First-principles data

crystal; symmetry; case; functional; result; experimental value
TiHfB2; P4/mmm, no. 123; -; PBEsol; "min. optical phonon freq. at Γ (imag. as negative) 166.5 cm⁻¹; phonon-induced electrical resistivity parallel to the basal plane at 300 K 10.44 μΩ-cm; c-axis ρ_e-ph at 300 K 10.23 μΩ-cm; electron-phonon coupling constant λ 0.477; electronic MFP λ_e (T = 300 K) 6.774 nm"; -
VNbC; P3m1; -; r2SCAN; min. optical phonon freq. at Γ (imag. as negative) 180.6 cm⁻¹; -
ZnBeS2; P3m1, no. 156; -; PET-OMAD-S (machine-learned potential); "min. optical phonon freq. at Γ (imag. as negative) 111.1 cm⁻¹; Tr(κ_L)/3 at 300 K 32.07 W m-1 K-1; basal-plane (⊥ c) lattice thermal conductivity at T = 300 K 35.60 W m-1 K-1; lattice contribution to the c-axis thermal conductivity at 300 K 24.99 W m-1 K-1; directionally averaged lattice thermal conductivity at 300 K without isotope scattering 34.82 W m-1 K-1"; -
wurtzite beryllium telluride; -; -; PBE; "min. optical phonon freq. at Γ (imag. as negative) 67.81 cm⁻¹; orientationally averaged electronic relative permittivity ε_r,∞ 7.361"; BeTe (zinc blende, F-43m): electronic permittivity = 7 (298 K, infrared reflection)
GaBP2; R3m, no. 160; -; PBEsol; min. optical phonon freq. at Γ (imag. as negative) 122.9 cm⁻¹; -
AlRhMoNb; P4mm, no. 99; -; PET-OMat-S (machine-learned potential); min. optical phonon freq. at Γ (imag. as negative) 74.93 cm⁻¹; -
MgSiO3 (magnesium metasilicate); R-3c, no. 167; -; PET-MAD-S 1.6 (machine-learned potential); "min. optical phonon freq. at Γ (imag. as negative) 125.9 cm⁻¹; Tr(κ_L)/3 at 300 K 8.891 W m-1 K-1; basal-plane (⊥ c) lattice thermal conductivity at T = 300 K 9.054 W m-1 K-1; lattice contribution to the c-axis thermal conductivity at 300 K 8.563 W m-1 K-1; directionally averaged lattice thermal conductivity at 300 K without isotope scattering 8.964 W m-1 K-1"; MgSiO3 (enstatite, Pbca): thermal conductivity = 4.5 W/(m K) (298 K, average of literature measurements, mostly 20-35 C), thermal conductivity = 4.34 W/(m K) (293 K), thermal conductivity = 4.47 W/(m K) (293 K)
Ag2CdS2; P-3m1, no. 164; -; PET-OMat-S (machine-learned potential); min. optical phonon freq. at Γ (imag. as negative) 66.65 cm⁻¹; -
AlFe2Nb; Fm-3m, no. 225; cell parameters taken from VFe2Al; PBE; min. optical phonon freq. at Γ (imag. as negative) 277.4 cm⁻¹; -
α-germanium telluride; R3m, no. 160; -3% (0001) biaxial strain, out-of-plane dimension fixed; r2SCAN; min. optical phonon freq. at Γ (imag. as negative) 118.4 cm⁻¹; -
WTa2CN2; P3m1, no. 156; -; SevenNet-0 (machine-learned potential); min. optical phonon freq. at Γ (imag. as negative) 65.00 cm⁻¹; -
tetragonal diplatinum silicide; -; shear strain of +3.38% between the [100] and [001] directions; r2SCAN; min. optical phonon freq. at Γ (imag. as negative) 137.0 cm⁻¹; -